Computed values

formula & symmetry & theory & result \\
\hline
cadmium dolomite (CdMgC$_{2}$O$_{6}$) & - & HSE & unit cell volume (hexagonal axes) 312.6 Å³; number of formula units Z 3 \\
trigonal Ti$_{2}$Re & P$\bar{3}$m1, trigonal & DFT-LDA & unit cell volume (Z = 1) 44.35 Å³ \\
tetragonal Ni4TbAs2 & P42/mnm, no. 136 & GGA-PBE & unit cell volume (14 atoms) 198.5 Å³ \\
trigonal RbAg$_{2}$SbS$_{4}$ & P3$_{2}$21, trigonal & MS2 & unit cell volume (Z = 3) 644.2 Å³ \\
rhombohedral MoF$_{3}$ & R$\bar{3}$c, rhombohedral & HSE & unit cell volume (hexagonal axes, 24 atoms) 376.3 Å³ \\
cubic SrHfO3 & Pm-3m & GGA-PBE & unit cell volume 71.47 Å³; number of atoms in the cell 5 \\
MgZnZrTiN4 & P2/m & HSE & unit cell volume 84.22 Å³; number of formula units Z 1 \\
ZnPbHg2SeTe3 & Pmm2 & MACE-MPA-0 (machine-learned potential) & unit cell volume 286.0 Å³; number of formula units Z 1 \\
monoclinic W$_{2}$NbC$_{3}$ & Cm, monoclinic & r²SCAN & unit cell volume 259.6 Å³; number of atoms in the cell 24; volume per atom 10.81 Å³ \\
monoclinic Sc$_{7}$IrMo$_{8}$O$_{32}$ & P2, monoclinic & r2SCAN+U & unit cell volume (48 atoms) 548.2 Å³; volume per atom 11.42 Å³ \\
Cr3Si-type Mo$_{3}$Al & - & TM & unit cell volume (Z = 2) 120.7 Å³ \\
trigonal TiTaAl$_{2}$ & P3m1, trigonal & GGA-PBE & unit cell volume 205.9 Å³; number of atoms in the cell 12 \\